Computed values

Cu2ZnSiTeSe3 [Cm], conduction-band electrons by r2SCAN + spin-orbit coupling (remark: The undoped crystal's own electrons and holes change the coefficient by 10 μV/K or more up to 10¹⁸ per cm³ at 900 K, and the second set's often at heavier doping and lower temperature too. Those values hang on the gap, and on giving electrons and holes the same relaxation time. r2SCAN usually makes a gap too narrow. HSE06 gives these bands a gap of 1.27 eV) => Seebeck coefficient at 300 K (doping 1e+18 per cm³) -255 μV/K, Seebeck coefficient at 300 K (doping 1e+19 per cm³) -126 μV/K, Seebeck coefficient at 300 K (doping 1e+20 per cm³) -51 μV/K
CuInZrSe2S [Cmcm] by r2SCAN => energy above hull 48 meV/atom, cohesive energy 4.36 eV/atom, density 5.69 g/cm³
ZnInSnN3 [Pnnm] by HSE06 => computed band gap 0.96 eV
PbCo(SeO3)2 [Pna21] by r2SCAN+U => energy above hull 0.0 meV/atom, density 6.16 g/cm³, formation energy with spin-orbit coupling -1.132 eV/atom; vs experimental value: PbCo(SeO3)2 (α, orthorhombic): density = 6.205 g/cm³ (single crystal, calculated from X-ray cell)